{"compound": "V3Fe5", "space_group": "R32", "method": "DFT-r2SCAN", "remark": "doubtful", "lowest optical phonon at the zone centre (negative if imaginary) [cm⁻¹]": 146.8}
{"compound": "Sc4IrPt2", "space_group": "#166", "method": "DFT-r2SCAN", "electrons per atom (filled shells, Sc 3d)": 1.8, "band centre from the Fermi level (filled shells, Sc 3d) [eV]": -2.51, "electrons per atom (filled shells, Ir 5d)": 8.1, "band centre from the Fermi level (filled shells, Ir 5d) [eV]": -2.85, "electrons per atom (filled shells, Pt 5d)": 8.9, "band centre from the Fermi level (filled shells, Pt 5d) [eV]": -4.05}
{"compound": "Y2PS", "space_group": "#123", "method": "DFT-r2SCAN", "states at the Fermi level per eV per atom of its element (Y 4d)": 0.46, "states at the Fermi level per eV per atom of its element (P 3p)": 0.084, "states at the Fermi level per eV per atom of its element (S 3p)": 0.058}
{"compound": "EuCdGeS4", "space_group": "#40", "method": "vdW-DF2", "spin moment of Eu [μB]": 6.78}